{"compound": "Au4Cu", "space_group": "I4/mmm", "system": "neutral Au-on-Cu antisite, 25-atom cell", "method": "DFT (r2SCAN)", "mean outward shift of the defect site's first shell of neighbours [Å]": 0.053, "largest shift of a host atom [Å]": 0.102}
{"compound": "AlCaB3O7", "space_group": "#67", "system": "point defect V_O^0 (site 2 of 3), 48 atoms per supercell", "method": "hybrid DFT (HSE06)", "mean outward shift of the defect site's first shell of neighbours [Å]": -0.126, "largest shift of a host atom [Å]": 0.139}
{"compound": "Al6CrTi", "space_group": "#123", "system": "point defect V_Cr^0, 32 atoms per supercell", "method": "DFT (r2SCAN)", "mean outward shift of the defect site's first shell of neighbours [Å]": 0.026, "largest shift of a host atom [Å]": 0.050}
{"compound": "Nb4TaGe3", "space_group": "#15", "system": "point defect Nb_Ta^0, 32 atoms per supercell", "method": "DFT (r2SCAN)", "mean outward shift of the defect site's first shell of neighbours [Å]": 0.000, "largest shift of a host atom [Å]": 0.010}